Calculated properties

When CeNdGeCl2 in P3m1 is calculated with r2SCAN+rVV10, the Ge 4s orbital occupancy per atom is 1.4, the Ge 4s-band center vs. VBM (occupied states) is -7.49 eV, the Ge 4p orbital occupancy per atom is 3.2, the Ge 4p-band center vs. VBM (occupied states) is -1.15 eV, the Cl 3p orbital occupancy per atom is 5.4 and the Cl 3p-band center vs. VBM (occupied states) is -5.12 eV.
We ran DFT (r2SCAN) on Hf2Pt9Ag in P4/mmm, No. 123 and found that its Hf 5d orbital occupancy per atom is 2.9, its EF-referenced center of mass of the occupied Hf 5d partial DOS is -3.83 eV, its Pt 5d orbital occupancy per atom is 9.0, its EF-referenced center of mass of the occupied Pt 5d partial DOS is -3.40 eV, its Ag 4d orbital occupancy per atom is 9.8 and its EF-referenced center of mass of the occupied Ag 4d partial DOS is -4.26 eV.
We ran DFT (r2SCAN) on Y2CoCuAl4 in Amm2, No. 38 and found that its Al 3p orbital occupancy per atom is 2.3 and its EF-referenced center of mass of the occupied Al 3p partial DOS is -2.81 eV.
We ran DFT (r2SCAN) on Ba3ScIn4 in P4/mmm, No. 123 and found that its Ba 5p orbital occupancy per atom is 5.9, its EF-referenced center of mass of the occupied Ba 5p partial DOS is -13.99 eV, its Sc 3d orbital occupancy per atom is 1.7, its EF-referenced center of mass of the occupied Sc 3d partial DOS is -1.52 eV, its In 5s orbital occupancy per atom is 1.5 and its EF-referenced center of mass of the occupied In 5s partial DOS is -5.05 eV.